Calculated properties

crystal & symmetry & case & theory & remark & result \\
\hline
Au2 Ca2 P1 Sb1 & P3m1 & at 4 GPa & GGA-PBEsol & - & a-axis lattice constant 4.421 Å; cell length c 7.368 Å; ρ 8.347 g/cm3; nearest-neighbor distance averaged over all atoms 2.731 Å \\
ZnInAlS4 & I-4 & - & r²SCAN & signs depend on the cell's orientation & r41 (electronic contribution) -1.66 pm/V; r63 (electronic contribution) -1.62 pm/V; r51 (electronic contribution) -0.36 pm/V; r13 (electronic contribution) -0.35 pm/V \\
Ni1 Pt2 Sn3 Y3 & P-62m & Sn-119 Moessbauer spectrometry & r²SCAN & - & Sn Mössbauer shift δ (w.r.t. CaSnO₃ or SnO₂) 1.68 mm/s; nuclear quadrupole splitting of Sn -0.66 mm/s; principal EFG component Vzz at the Sn site 7.92 ×10²¹ V/m²; asymmetry parameter of the electric field gradient at Sn 0.15 \\
interface between a-SiO₀.₈N₀.₈ and InAs & - & - & r²SCAN & a learned potential made the glass; this method failed its lab check & dielectric film density 2.489 g/cm3; ε∞ of the gate dielectric 2.884 \\
Pt1 Rh1 Te3 & R-3m & - & Eliashberg theory (on r2SCAN's linear response, with PBEsol's spin-orbit correction) & - & r2SCAN electronic specific heat coefficient γ, including any spin-orbit correction 10.95 mJ/(mol K²); anisotropic Eliashberg Tc with the r2SCAN functional (incl. SOC correction, if any) 2.6 K; λep (r2SCAN, with any SOC correction) 0.71; r2SCAN-based isotropic Migdal–Eliashberg critical temperature corrected for spin-orbit interaction where applicable 2.4 K; London magnetic penetration depth of the defect-free crystal (r2SCAN plus any SOC correction) 66 nm; ξ_clean (r²SCAN, incl. spin-orbit coupling correction, if any) 168 nm \\
Bi2 Cd1 Ge1 O6 & P2₁/c & - & r²SCAN & - & Ge 4s PDOS per atom integrated over occupied states 0.5; Ge 4s-band center vs. VBM (occupied states) -7.02 eV; Ge 4p PDOS per atom integrated over occupied states 1.0; Ge 4p-band center vs. VBM (occupied states) -4.04 eV; O 2p PDOS per atom integrated over occupied states 5.1; O 2p-band center vs. VBM (occupied states) -2.45 eV \\
Br1 Cl2 K1 & P6₃/mmc & lattice fixed to that of RbBrCl₂ & PBEsol+D4 & - & lowest q = 0 optical phonon frequency ν_opt (minus sign if imaginary) 11.18 1/cm; average high-frequency dielectric constant 2.501; directionally averaged long-wavelength refractive index 1.581; double refraction (ne − no) 0.534 \\
Y4Co2Zn3 & P2/m & - & r²SCAN & - & bulk modulus B 65 GPa \\
B2 In1 Y2 & Cmmm & - & r²SCAN & - & principal EFG component Vzz at the B site -1.17 ×10²¹ V/m²; asymmetry parameter of the electric field gradient at B 0.33; magnitude of e²qQ/h at the B site 1.15 MHz; highest B NQR frequency 0.584 MHz \\
Cl6 Pu2 Sc1 & C2/m & - & r2SCAN+rVV10 & - & monolayer WF 4.04 eV; net magnetic moment of the monolayer 13 μB per formula unit; out-of-plane distance between a layer's outermost nuclei 4.04 Å; monolayer strain on release from the crystal 0.0 %; interlayer distance in the bulk crystal 6.34 Å; shortest interlayer contact 3.56 Å \\
As1 Ba1 Cr2 O10 & P-1 & - & r²SCAN & - & dE_g/dP -16.1 meV/GPa; theoretical bandgap volume deformation potential αV 0.55 eV; theoretical direct band gap deformation potential ∂Eg,dir/∂ln V 0.42 eV; bulk modulus −V(∂P/∂V) 34.1 GPa \\
LiV3O6 & R3 & - & r²SCAN & - & maximum on-site magnetic moment 1.23 μB; μ_0M_s 0.49 T; lowest energy among non-FM spin configurations, referenced to FM 36 meV per magnetic atom \\